formula & symmetry & case & method & result \\
\hline
tetragonal Ca₂Ga₂Al₅ & P4/mmm, No. 123 & tin-for-gallium substitution, substituted fraction x = 1/8 & r2SCAN meta-GGA & length of lattice vector a 4.196 Å; lattice parameter c 10.27 Å; average distance from the dopant site to its 5 nearest neighbors 2.757 Å; per-atom volume change ΔV/V_0 1.878 % \\
rhombohedral GdBiO₃ & R3̄, No. 148 & - & r2SCAN meta-GGA & electron effective mass m_n* (density of states) 0.89 m_e; 300 K effective density of conduction-band states N_C 2.1e+19 cm^-3; energy offset of the next same-spin conduction band 1.01 eV; hole effective mass 2.7 m_e; hole density-of-states effective mass 3.8 m_e; N_v at 300 K 1.8e+20 cm^-3 \\